First-principles data

Within r²SCAN+rVV10, CoLaGeH2 (P-6m2) is found to have a formation energy of -0.52 eV/atom. CoMoP (P-62m) was studied in DFT-r2SCAN, where its density equals 8.60 g/cm³, its energy above competing phases equals 7 meV/atom, its cohesive energy equals 5.13 eV/atom and its states at Fermi level equals 0.51 per eV per atom. Within DFT-r2SCAN, CoCaSi (P4/nmm) is found to have a bulk modulus of 45 GPa. Within vdW-DF3-opt2, RhRbP (P4/nmm) is found to have a net magnetic moment of 0.00 μB/atom. Within DFT-PBEsol, Ba4Cu2S3 (P-3m1) is found to have a density of 4.91 g/cm³ and a states at Fermi level of 0.25 per eV per atom. Within DFT-PBEsol, niobium dioxyfluoride (P-6m2) is found to have a net magnetic moment of 0.00 μB/atom. SnAg2Cu (Fm-3m) was studied in LAK, where its density of states within about 0.2 eV of the Fermi level equals 0.228 states/eV per atom and its mean Fermi velocity equals 11.91 10⁵ m/s. Within DFT-r2SCAN, AgLaO2 (R-3m) is found to have an electronic permittivity by r2SCAN of 4.48.